Computed values

Ba4CaCu3O9 [Pm-3n, cubic], at 300 kelvin by r2SCAN -> wavenumber below which modes carry 50% of the heat in a polycrystal with 100 nm grains 67 1/cm, wavenumber below which modes carry 90% of the heat in a polycrystal with 100 nm grains 282 1/cm
Cr(SeO3)F [P-1, triclinic], at 300 kelvin by r2SCAN+U -> wavenumber below which modes carry 50% of the heat in a polycrystal with 100 nm grains 87 1/cm, wavenumber below which modes carry 90% of the heat in a polycrystal with 100 nm grains 288 1/cm